DFT results

| Formula | Symmetry | Method | ΔEf [eV/atom] |
|---|---|---|---|
| Ba2MoWO8 | I-4 | DFT (PBEsol) | -2.7 |